Computed values

Calculations on Cd4Zn2SeS3Te2 (space group No. 5) with PET-OMAD-S+D3(BJ) (machine-learned potential) yield a transverse speed of sound in a polycrystal of 1.126 km/s and an elastic Debye temperature of 130.1 K.
Calculations on Hf2N2Te (space group Immm) with DFT-PBEsol yield a transverse speed of sound in a polycrystal of 2.462 km/s and an elastic Debye temperature of 307.7 K.
With MEAM (force field), we obtain for Ti3Ni5 (space group No. 38) a transverse speed of sound in a polycrystal of 2.879 km/s and an elastic Debye temperature of 409.8 K.
Calculations on Na2LaBiSe4 (space group No. 10) with DFT-PBEsol yield a transverse speed of sound in a polycrystal of 1.966 km/s and an elastic Debye temperature of 216.7 K.
Calculations on Li2CaY3S6 (space group No. 12) with PET-OMat-S (machine-learned potential) yield a transverse speed of sound in a polycrystal of 3.297 km/s and an elastic Debye temperature of 394.1 K.
With DFT-PBEsol, we obtain for TaCu (space group No. 63) a transverse speed of sound in a polycrystal of 2.073 km/s and an elastic Debye temperature of 284.6 K.
Calculations on KAgHgS2 (space group No. 1) with SevenNet-0 (machine-learned potential) yield a transverse speed of sound in a polycrystal of 1.094 km/s and an elastic Debye temperature of 119.9 K.
With DFT-PBEsol, we obtain for InGeSn4Te6 (space group No. 12) a transverse speed of sound in a polycrystal of 1.965 km/s and an elastic Debye temperature of 210.1 K.
With DFT (r2SCAN), we obtain for MgAu2CoC (space group No. 123) (constrained to the MgRh2CoC lattice) a transverse speed of sound in a polycrystal of 2.220 km/s and an elastic Debye temperature of 323.4 K.
Calculations on Y3ScHf4Ag4 (space group No. 8) with PET-MAD-S 1.6 (machine-learned potential) yield a transverse speed of sound in a polycrystal of 1.785 km/s and an elastic Debye temperature of 210.5 K.
Calculations on B5PAs3Sb (space group No. 160) with DFT-PBEsol yield a transverse speed of sound in a polycrystal of 4.844 km/s and an elastic Debye temperature of 658.1 K.
Calculations on GaAl6As7 (space group I-4m2) with DFT-PBEsol yield a transverse speed of sound in a polycrystal of 3.194 km/s and an elastic Debye temperature of 372.8 K.